* CuAs (P63/mmc, No. 194): r2SCAN with the coupling to phonons Sommerfeld coefficient γ in r2SCAN, with any correction for spin-orbit coupling 3.77 mJ/(mol K²)
* Sc5GeTe4 (I4/m, No. 87): Eliashberg theory (on r2SCAN's linear response, with PBEsol's spin-orbit correction) Sommerfeld coefficient γ in r2SCAN, with any correction for spin-orbit coupling 21.53 mJ/(mol K²), superconducting temperature by anisotropic Eliashberg theory in r2SCAN, with any correction for spin-orbit coupling 0.1 K, electron-phonon coupling λ 0.34, superconducting temperature by isotropic Eliashberg theory 0.0 K, product of λ and the phonons' mean square energy in r2SCAN, with any correction for spin-orbit coupling 115 meV², logarithmic mean energy of the phonons that couple in r2SCAN, with any correction for spin-orbit coupling 15.1 meV
* Sc3ZrN3 (Cm), spin-orbit: if heavy: r2SCAN with the coupling to phonons Sommerfeld coefficient γ in r2SCAN, with any correction for spin-orbit coupling 7.07 mJ/(mol K²)
* Sr8AuN4 (R-3m, No. 166): Eliashberg theory (on r2SCAN's linear response, with PBEsol's spin-orbit correction) Sommerfeld coefficient γ in r2SCAN, with any correction for spin-orbit coupling 8.42 mJ/(mol K²), superconducting temperature by anisotropic Eliashberg theory in r2SCAN, with any correction for spin-orbit coupling 0.0 K, electron-phonon coupling λ 0.11, superconducting temperature by isotropic Eliashberg theory 0.0 K, product of λ and the phonons' mean square energy in r2SCAN, with any correction for spin-orbit coupling 68 meV², logarithmic mean energy of the phonons that couple in r2SCAN, with any correction for spin-orbit coupling 14.2 meV